With r²SCAN, we obtain for HfPd12Sn3 in P4/mmm (remark: metallic, and in good metals electrons carry most of the heat) a ratio of bulk to shear moduli (K/G) of 2.51, a longitudinal sound velocity of 4.73 km s⁻¹, a S-wave velocity VS of 2.41 km s⁻¹, a mean acoustic wave velocity of 2.70 km s⁻¹, a Debye characteristic temperature of 320 K and a theoretical minimum κL of 0.84 W/m·K.